compound, space group, theory, result
H6 Mg1 S14 Sc8 Se2, C2, r2SCAN, unit cell volume (62 atoms) 1258 Å³; volume per atom 20.29 Å³
magnesium metaphosphate, C2/m, PET-MAD-S 1.6 (machine-learned potential), unit cell volume 202.6 Å³; number of atoms in the cell 18
Ti5Al2C3 MAX phase, -, PBE, unit cell volume (hexagonal axes) 397.9 Å³; number of formula units Z 3
Ni1 P6 Ru1, C2/m, r2SCAN+rVV10, unit cell volume (32 atoms) 492.2 Å³; volume per atom 15.38 Å³
Tl2CdZrSe4, I-42m, r2SCAN+rVV10, unit cell volume 445.4 Å³; number of formula units Z 2
Sr2CoBiO6, I4/m, PET-OMat-S (machine-learned potential), unit cell volume 270.7 Å³; number of formula units Z 2
C3 Cu1 N3 Zn1, Ima2, r2SCAN, unit cell volume (32 atoms) 753.0 Å³; volume per atom 23.53 Å³
Cr1 Ru1 Ti2, P4/mmm, r2SCAN, unit cell volume (4 atoms) 57.96 Å³